DFT results

Q: What does r2SCAN+rVV10 give for triclinic C₂₄H₃₆N₂O₄S₂ (space group P-1)?
A: The Vzz at the N nucleus is -11.4 ×10²¹ V/m², the EFG asymmetry parameter η at the N site is 0.14, the N quadrupolar coupling constant CQ (absolute value) is 5.61 MHz, the frequency of the uppermost N NQR line is 4.40 MHz, the Vzz at the S nucleus is 3.51 ×10²¹ V/m² and the EFG asymmetry parameter η at the S site is 0.09.

Task: estimate the r2SCAN+rVV10 result for monoclinic C₁₀H₁₄S₂ (space group C2/c).
Answer: Vzz at the S nucleus -26.6 ×10²¹ V/m², EFG asymmetry parameter η at the S site 0.60, S quadrupolar coupling constant CQ (absolute value) 44.6 MHz and frequency of the uppermost S NQR line 23.6 MHz

Task: estimate the r2SCAN+rVV10 result for Ba3YbInS6 (space group R-3c).
Answer: Vzz at the Ba nucleus 4.45 ×10²¹ V/m², EFG asymmetry parameter η at the Ba site 0.05, Ba quadrupolar coupling constant CQ (absolute value) 25.4 MHz, frequency of the uppermost Ba NQR line 12.7 MHz, Vzz at the In nucleus -1.68 ×10²¹ V/m² and EFG asymmetry parameter η at the In site 0.19

Q: What does DFT (r2SCAN) give for monoclinic Hf₂TiNi₃PdAs₄ (space group Pm)?
A: The Vzz at the Ti nucleus is -2.35 ×10²¹ V/m², the EFG asymmetry parameter η at the Ti site is 0.64, the Ti quadrupolar coupling constant CQ (absolute value) is 14.0 MHz and the frequency of the uppermost Ti NQR line is 2.88 MHz.

Q: What does r2SCAN+rVV10 give for orthorhombic In₄Bi (space group Cmce)?
A: The Vzz at the In nucleus is -3.34 ×10²¹ V/m², the EFG asymmetry parameter η at the In site is 0.70, the In quadrupolar coupling constant CQ (absolute value) is 62.4 MHz, the frequency of the uppermost In NQR line is 9.96 MHz, the Vzz at the Bi nucleus is 28.7 ×10²¹ V/m² and the EFG asymmetry parameter η at the Bi site is 0.29.

Q: What does DFT (r2SCAN) give for monoclinic Ho₅Re₂O₁₂ (space group C2/m)?
A: The Vzz at the Re nucleus is 22.4 ×10²¹ V/m², the EFG asymmetry parameter η at the Re site is 0.56, the Re quadrupolar coupling constant CQ (absolute value) is 1050 MHz and the frequency of the uppermost Re NQR line is 299 MHz.

Task: estimate the DFT (r2SCAN) result for tetragonal BeZnSi₂As₄ (space group I-4).
Answer: Vzz at the Be nucleus 0.053 ×10²¹ V/m², EFG asymmetry parameter η at the Be site 0.00, Be quadrupolar coupling constant CQ (absolute value) 0.067 MHz, frequency of the uppermost Be NQR line 0.034 MHz, Vzz at the Zn nucleus 0.053 ×10²¹ V/m² and EFG asymmetry parameter η at the Zn site 0.00

Task: estimate the DFT (r2SCAN) result for tetragonal TiPd₄Al₅ (space group P4/mmm).
Answer: Vzz at the Ti nucleus 3.51 ×10²¹ V/m², EFG asymmetry parameter η at the Ti site 0.00, Ti quadrupolar coupling constant CQ (absolute value) 21.0 MHz and frequency of the uppermost Ti NQR line 4.50 MHz

Q: What does r2SCAN+rVV10 give for PbFCl-type EuIF?
A: The Vzz at the Eu nucleus is 7.83 ×10²¹ V/m², the EFG asymmetry parameter η at the Eu site is 0.00, the Eu quadrupolar coupling constant CQ (absolute value) is 171 MHz, the frequency of the uppermost Eu NQR line is 51.3 MHz, the Vzz at the I nucleus is -4.63 ×10²¹ V/m² and the EFG asymmetry parameter η at the I site is 0.00.

Task: estimate the DFT (r2SCAN) result for tetragonal AgSn₂ (space group I4/mcm).
Answer: Vzz at the Ag nucleus -2.02 ×10²¹ V/m², EFG asymmetry parameter η at the Ag site 0.00, Vzz at the Sn nucleus 3.58 ×10²¹ V/m² and EFG asymmetry parameter η at the Sn site 0.21

Q: What does DFT (r2SCAN) give for RhSbO4 (space group Imma)?
A: The Vzz at the Rh nucleus is 3.41 ×10²¹ V/m², the EFG asymmetry parameter η at the Rh site is 0.07, the Vzz at the Sb nucleus is -16.8 ×10²¹ V/m², the EFG asymmetry parameter η at the Sb site is 0.61, the Sb quadrupolar coupling constant CQ (absolute value) is 221 MHz and the frequency of the uppermost Sb NQR line is 62.2 MHz.

Task: estimate the DFT (r2SCAN) result for tetragonal Hf₂Ru₅SiB₂ (space group P4/mbm).
Answer: Vzz at the B nucleus 0.06 ×10²¹ V/m², EFG asymmetry parameter η at the B site 0.79, B quadrupolar coupling constant CQ (absolute value) 0.054 MHz and frequency of the uppermost B NQR line 0.030 MHz

Task: estimate the DFT (r2SCAN) result for tetragonal La₂Cu₄AgGa₃ (space group P-4m2).
Answer: Vzz at the La nucleus -5.40 ×10²¹ V/m², EFG asymmetry parameter η at the La site 0.48, La quadrupolar coupling constant CQ (absolute value) 26.9 MHz, frequency of the uppermost La NQR line 5.63 MHz, Vzz at the Ag nucleus 10.2 ×10²¹ V/m² and EFG asymmetry parameter η at the Ag site 0.00

Q: What does DFT (r2SCAN) give for tetragonal CaPtZnSi₂ (space group I-4m2)?
A: The Vzz at the Ca nucleus is 0.06 ×10²¹ V/m², the EFG asymmetry parameter η at the Ca site is 0.00, the Ca quadrupolar coupling constant CQ (absolute value) is 0.064 MHz, the frequency of the uppermost Ca NQR line is 0.014 MHz, the Vzz at the Zn nucleus is -1.39 ×10²¹ V/m² and the EFG asymmetry parameter η at the Zn site is 0.00.

Task: estimate the DFT (r2SCAN) result for tetragonal YRh₂GaGe (space group I4mm).
Answer: Vzz at the Y nucleus -5.82 ×10²¹ V/m², EFG asymmetry parameter η at the Y site 0.00, Vzz at the Rh nucleus -0.74 ×10²¹ V/m², EFG asymmetry parameter η at the Rh site 0.05, Vzz at the Ga nucleus 1.82 ×10²¹ V/m² and EFG asymmetry parameter η at the Ga site 0.00

Task: estimate the DFT (r2SCAN) result for trigonal Ti₃VGa₂ (space group P-3m1).
Answer: Vzz at the V nucleus -0.58 ×10²¹ V/m², EFG asymmetry parameter η at the V site 0.00, V quadrupolar coupling constant CQ (absolute value) 0.734 MHz, frequency of the uppermost V NQR line 0.157 MHz, Vzz at the Ga nucleus 1.81 ×10²¹ V/m² and EFG asymmetry parameter η at the Ga site 0.00